MACE-MPA-0+D3(BJ) (machine-learned potential) gives CdBiS2Cl (Pnma) a conventional cell volume of 470.4 Å³ and a number of formula units Z of 4.
DFT (r2SCAN) predicts that La2Ni2Bi (No. 65) has a conventional cell volume of 239.3 Å³ and a number of atoms in the cell of 10.
DFT (PBEsol) gives HfZrGe (No. 189) a conventional cell volume (9 atoms) of 174.9 Å³ and a volume per atom of 19.44 Å³.
MACE-MPA-0 (machine-learned potential) predicts that Hf2SeS (P-3m1) has a conventional cell volume of 290.4 Å³ and a number of formula units Z of 4.
r2SCAN+rVV10 predicts that NiPSe (P3m1) has a conventional cell volume (3 atoms) of 48.36 Å³.
DFT (r2SCAN) gives Ce6PuCoSn2 (Fm-3m) a conventional cell volume (Z = 4) of 1050 Å³ and a volume per atom of 26.24 Å³.
r2SCAN+rVV10 gives Cu (Fm-3m) a conventional cell volume of 45.40 Å³, a number of atoms in the cell of 4 and a volume per atom of 11.35 Å³.
DFT (PBE) gives PbSnTe2 (P4/mmm) a conventional cell volume of 136.9 Å³ and a number of formula units Z of 1.
SevenNet-l3i5+D3(BJ) (machine-learned potential) predicts that Pb3SnO4 (No. 6) has a conventional cell volume of 151.0 Å³, a number of atoms in the cell of 8 and a volume per atom of 18.88 Å³.
DFT (r2SCAN) gives YZn12 (No. 139) a conventional cell volume (26 atoms) of 392.1 Å³ and a volume per atom of 15.08 Å³.
DFT (PBEsol) predicts that K2SBr3Cl3 (No. 42) has a conventional cell volume (36 atoms) of 982.3 Å³.
mBEEF predicts that Nb5Mo3 (No. 123) has a conventional cell volume (8 atoms) of 132.8 Å³.
DFT (PBEsol) predicts that Cs2TeO4 (No. 139) has a conventional cell volume of 252.1 Å³ and a number of atoms in the cell of 14.
DFT (r2SCAN) predicts that pyrochlore ruthenate Eu2Ru2O7 has a conventional cell volume of 1089 Å³, a number of formula units Z of 8 and a volume per atom of 12.38 Å³.
DFT (PBEsol) gives Ga2Al2N3Sb (No. 8) a conventional cell volume (16 atoms) of 267.3 Å³.
DFT (PBEsol) gives IrPtNi2Si2 (P4mm) a conventional cell volume (Z = 1) of 73.93 Å³.